MnPt4 [I4/m] by r2SCAN -> highest phonon frequency 204 cm-1, mean phonon frequency 126 cm-1, Debye temperature of the mean phonon frequency 242 K, widest phonon gap 0 cm-1, zero point energy 23.5 meV/atom, isochoric specific heat at 298 K 0.144 J/(g K)
AcNp2O8 [C2/m] by r2SCAN -> site moments (Np) 0.45 μB
Ce3AuS6 [Cmc2_1] by r2SCAN -> electron effective mass 28.00 m_e
LiCu3TiTe4 [P-43m], biaxially strained by +3% in the (111) plane by HSE06 -> computed smallest direct gap 2.100 eV, energy relative to the unstrained cell 8.089 meV/atom, mean in-plane stress, positive in tension 1.669 GPa